First-principles data

Formula & Space group & lab value & Method & Result \\
\hline
NaPuC$_2$O$_6$ & Pmc2$_1$ & - & r2SCAN+U & hull distance 0.0 meV per atom; theoretical density 5.54 g cm⁻³ \\
yttrium zirconium sulfide (Y$_2$ZrS$_5$) & Pnma & - & DFT-r2SCAN & hull distance 0.0 meV per atom; energy of cohesion 5.77 eV atom⁻¹; theoretical density 4.36 g cm⁻³ \\
Cd2Pd3O8 & R-3m & - & DFT-r2SCAN & hull distance 0.0 meV per atom; energy of cohesion 3.65 eV atom⁻¹; theoretical density 6.84 g cm⁻³ \\
BaLa$_3$Cr$_3$TiO$_{12}$ & P2/c & - & r2SCAN+U & hull distance 14 meV per atom; theoretical density 6.58 g cm⁻³ \\
Sr-Ca-La-Ru compound SrCaLa$_2$Ru & P4/mmm & - & DFT-r2SCAN & hull distance 58 meV per atom; energy of cohesion 3.74 eV atom⁻¹; theoretical density 4.58 g cm⁻³ \\
BaMnSi$_2$S$_6$ & C2/c & - & DFT-r2SCAN & hull distance 73 meV per atom; energy of cohesion 4.41 eV atom⁻¹; theoretical density 3.23 g cm⁻³ \\
BiF$_3$ (bismuth trifluoride) & Cmcm & BiF3 (cubic D03 type, Fm-3m): density 8.73 g/cm³; BiF3 (phase not stated): cohesive energy 3.47 eV per atom (heats of formation), formation enthalpy -909.2 kJ/mol, or -2.356 eV/atom (298.15 K) & DFT-r2SCAN & hull distance 10 meV per atom; energy of cohesion 3.83 eV atom⁻¹; theoretical density 8.11 g cm⁻³; heat of formation with spin-orbit effects included -2.447 eV atom⁻¹ \\
BiCuNpO6 & Cc & - & r2SCAN+U & hull distance 90 meV per atom; theoretical density 8.04 g cm⁻³; heat of formation with spin-orbit effects included -1.873 eV atom⁻¹ \\
Gd(NH$_3$)Br$_3$ & P$\bar{1}$ & - & r2SCAN+rVV10 & hull distance 11 meV per atom; energy of cohesion 3.86 eV atom⁻¹; theoretical density 4.06 g cm⁻³ \\
NiCrO4·H2O & C2/c & - & r2SCAN+U & hull distance 0.0 meV per atom; theoretical density 3.38 g cm⁻³ \\
K2PuTiTe4 & P2/m & - & r2SCAN+rVV10 & hull distance 29 meV per atom; energy of cohesion 3.78 eV atom⁻¹; theoretical density 5.45 g cm⁻³; heat of formation with spin-orbit effects included -1.206 eV atom⁻¹ \\
iron chromium oxide (Fe$_2$Cr$_3$O$_{12}$) & P2$_1$/c & - & r2SCAN+U & hull distance 0.0 meV per atom; theoretical density 3.13 g cm⁻³ \\